Calculated properties

| Compound | Symmetry | Theory | Result |
|---|---|---|---|
| tetragonal Ca2Pd5InGe2 | P4/mbm, tetragonal | DFT-r2SCAN | average QTAIM charge of Ca 1.40 e; average QTAIM charge of Pd -0.66 e; average QTAIM charge of In 0.48 e; average QTAIM charge of Ge 0.00 e |
| monoclinic C6H6O4 | P2_1/m, monoclinic | r²SCAN+rVV10 | average QTAIM charge of C 0.53 e; average QTAIM charge of H 0.06 e; average QTAIM charge of O -0.88 e |